DFT results

calcium bromide iodide (Pnma) by r²SCAN+rVV10 -> density 3.64 g/cm^3, formation energy with respect to competing phases 23 meV per atom, E_coh per atom 3.77 eV per atom
Ta3TeI4Br3 (P3m1) by r²SCAN+rVV10 -> formation energy per atom -0.74 eV per atom
RbLiCu₂Cl₄ (I222) by r²SCAN+rVV10 -> net magnetic moment μ 0.00 Bohr magnetons per atom
ytterbium dichloride (Pnnm) by DFT (r2SCAN) -> dominant Raman peak position (shifts > 50 cm⁻¹) 222 cm^-1, absolute Raman efficiency of the dominant line at wavenumbers greater than 50 cm⁻¹ 123.5 10⁻⁹ per cm and steradian, total Raman scattering efficiency above 50 cm⁻¹ (excluding LO modes) 420.1 10⁻⁹ per cm and steradian, Raman peak area ratio A_strongest/A_total for non-LO modes above 50 cm⁻¹ 29 %, highest zone-centre vibrational wavenumber excluding the longitudinal-optical (LO) shift 253 cm^-1
Pt₂GaBr₇ (C2/m) by r²SCAN+rVV10 -> formation energy per atom -0.48 eV per atom
MnCr2O7 (R-3) by r²SCAN+U -> density 2.71 g/cm^3
delafossite PtCoO₂, +4.5% biaxial strain in the (0001) plane, other dimensions held by CHGNet 0.3.0 (machine-learned potential) -> E_strained − E_unstrained 21.07 meV per atom, mean biaxial stress (tension positive) 1.919 GPa
SrCu₂Se₂ (I4/mmm) by DFT-PBEsol (remark: without LO-TO splitting) -> highest-frequency Γ mode without LO–TO splitting 187 cm^-1
ThOF2 (Pnma) by DFT (r2SCAN) -> density 8.49 g/cm^3, formation energy with respect to competing phases 53 meV per atom, E_coh per atom 6.94 eV per atom [expt.: ThOF2 (phase not stated): density 9.1 g/cm³]
LaCo₄B (P6/mmm), double counting: fixed, kelvin: 600 by PBEsol+DMFT at 600 K with a fixed double counting, paramagnetic -> DMFT bandgap Eg in the PM phase 0.0 eV, m*/m_DFT from DMFT 2.5, DMFT Sommerfeld coefficient per mole of formula units 94.1 mJ/(mol K²), largest dynamically screened local magnetic moment along a single axis in the paramagnetic phase (DMFT) 1.3 Bohr magnetons, largest instantaneous local magnetic moment along one axis from DMFT 1.74 Bohr magnetons
Cs₆Fe₂O₅ (C2/m) by DFT (r2SCAN) -> density 4.91 g/cm^3, formation energy with respect to competing phases -9 meV per atom, E_coh per atom 3.53 eV per atom
TaSiC₂ (P3m1), +1.5% biaxial strain in the (0001) plane, other dimensions held by AM05 (remark: doubtful) -> density of states within about 0.4 eV of the Fermi energy 0.187 states/eV per atom